DFT results

DFT (r2SCAN) predicts that Nb3Ru4Sn [Pmma] has an E_above_hull of 81 meV/atom, an atomization energy per atom of 6.22 eV/atom, a DOS at E$_{F}$ of 0.84 per eV per atom, a bare electronic specific heat coefficient γ of 15.84 mJ/(mol K²), a D$_{calc}$ of 10.45 g/cm³ and a heat of formation with spin-orbit effects included of -0.256 eV/atom. first-order quasi-harmonic phonons in HSE06+D3 (with r2SCAN's k-mesh correction) gives HgBi$_{2}$O$_{4}$ [C2/m, No. 12] a HSE06 direction-averaged linear CTE at 300 K of 13.6 10⁻⁶/K, a mean α$_{L}$ (HSE06, 300–1000 K) of 14.2 10⁻⁶/K, an average Grüneisen parameter at 300 K (HSE06) of 0.75, a (∂P/∂T)_V at 300 K (HSE06) of 1.58 MPa/K, a HSE06-calculated bulk modulus in the Reuss approximation at T = 300 K of 35.1 GPa and an isobaric molar heat capacity at 300 K using the HSE06 hybrid functional of 149.1 J/(mol K). DFT (r2SCAN) predicts that Cu$_{2}$CaSrSi$_{2}$ [P$\bar{3}$m1, No. 164] has an E_above_hull of 30 meV/atom, an atomization energy per atom of 3.90 eV/atom, a DOS at E$_{F}$ of 0.70 per eV per atom, a bare electronic specific heat coefficient γ of 9.90 mJ/(mol K²) and a D$_{calc}$ of 4.03 g/cm³. DFT (r2SCAN) gives FeRh4ZnIn2 [P4/mmm] an E_above_hull of 16 meV/atom, an atomization energy per atom of 4.53 eV/atom, a DOS at E$_{F}$ of 0.18 per eV per atom, a bare electronic specific heat coefficient γ of 3.36 mJ/(mol K²) and a D$_{calc}$ of 10.62 g/cm³.